1. SrPd3Al5 (Cmcm): r2SCAN field gradient Vzz (Sr) 1.49 ×10²¹ V/m², field gradient's asymmetry (Sr) 0.31, quadrupole coupling size (Sr) 11.0 MHz, highest NQR line (Sr) 1.81 MHz
2. Mg2TeSe (I-42d), Nd on Mg's site, in the growth that favours it most: r2SCAN+rVV10 with HSE06 band edges (remark: further charges may be stable) formation energy with Fermi level at valence band top (charge +1) -0.85 eV, formation energy with Fermi level at valence band top (charge 0) 1.62 eV, formation energy with Fermi level at valence band top (charge -1) 5.47 eV
3. RbMnVO4 (P6_3): HSE06 calculated band gap 3.7 eV
4. RaYbSi4N7 (P6_3mc): r2SCAN field gradient Vzz (Ra) -0.75 ×10²¹ V/m², field gradient's asymmetry (Ra) 0.37
5. K3SbS4 (Cmc2_1): PBEsol formation energy -0.9 eV/atom
6. GdNi3(10-11) (R-3m), top layer half a layer of Gd, then Ni: r2SCAN tensile surface stress averaged over directions 2.6 N/m
7. NaAgFeF6 (P4_2nm): r2SCAN+U energy above hull 29 meV/atom, density 4.17 g/cm³
8. Mg3MnO2(BO3)2 (C2/m), at 600 K: r2SCAN+U frequency below which heat is carried (50%) 127 cm-1, frequency below which heat is carried (90%) 306 cm-1